DFT results

- HgZn2SSe2 (Cm): DFT-PBEsol conventional cell volume 279.8 Å³, number of formula units Z 2
- nickel metasilicate (C2/c): hybrid DFT (HSE06) conventional cell volume (40 atoms) 431.8 Å³, volume per atom 10.79 Å³
- WSeCl3 (C2/m): r2SCAN+rVV10 conventional cell volume (20 atoms) 480.0 Å³, volume per atom 24.00 Å³
- Ag2ZnSiS4 (I-4): ωB97X conventional cell volume 342.5 Å³, number of formula units Z 2, volume per atom 21.41 Å³
- Na10CaSi12 (I-43m): DFT (r2SCAN) conventional cell volume (Z = 2) 1043 Å³
- CaTlInPbCl6 (R3): DFT (r2SCAN) conventional cell volume (hexagonal axes) 957.2 Å³, number of formula units Z 3, volume per atom 31.91 Å³
- MgBeTe2 (Pna2_1): DFT (r2SCAN) conventional cell volume 444.8 Å³, number of atoms in the cell 16
- Ta2W4Mo (R-3m): PET-MAD-S 1.6 (machine-learned potential) conventional cell volume (hexagonal axes) 345.1 Å³, number of atoms in the cell 21
- ReRu (P-3m1): DFT-PBE conventional cell volume 57.34 Å³, number of atoms in the cell 4, volume per atom 14.34 Å³
- HgPb2Sn (Cm): DFT-PBEsol conventional cell volume 219.9 Å³, number of atoms in the cell 8
- Li3Cu2SbO6 (C2/m): DFT (LDA) conventional cell volume (24 atoms) 223.8 Å³
- gallium nitride (Fmm2): r2SCAN+rVV10 (remark: doubtful: it relaxed to a cell whose proportions differ from the given one's by over 8%) conventional cell volume 104.0 Å³, number of formula units Z 4
- MgTi3N4 (I4/mmm): r2SCAN+rVV10 conventional cell volume (16 atoms) 151.0 Å³, volume per atom 9.440 Å³
- Ag2MnSnSe4 (Pmn2_1): DFT-PBE conventional cell volume 440.5 Å³, number of atoms in the cell 16, volume per atom 27.53 Å³
- As2Se5 (P21/c): DFT (r2SCAN) conventional cell volume (28 atoms) 871.4 Å³
- Ru3ZnSi2 (P4/mmm): DFT (r2SCAN) conventional cell volume (Z = 1) 76.44 Å³, volume per atom 12.74 Å³
- LaYIr2Zn (Pmmn): DFT (r2SCAN) conventional cell volume (Z = 4) 419.9 Å³
- YB (Cmcm): r2SCAN+SOC conventional cell volume (8 atoms) 147.7 Å³, volume per atom 18.46 Å³
- Pd3Ni3GeSi5 (P4mm): r2SCAN+rVV10 conventional cell volume 155.7 Å³, number of atoms in the cell 12
- ZrTa (Cmmm): MACE-MPA-0 (machine-learned potential) (remark: doubtful: it relaxed to a cell whose proportions differ from the given one's by over 8%) conventional cell volume (Z = 2) 81.20 Å³
- Be2SeS (P-4m2): DFT (r2SCAN) conventional cell volume 63.08 Å³, number of atoms in the cell 4
- VIr4Ni3 (I4/mmm): HSEsol conventional cell volume (16 atoms) 196.0 Å³
- MgAl2Te2Se2 (C2): r2SCAN+rVV10 conventional cell volume (14 atoms) 401.4 Å³
- Fr2CdTe2 (Ibam): DFT-PBEsol conventional cell volume 915.2 Å³, number of atoms in the cell 20, volume per atom 45.76 Å³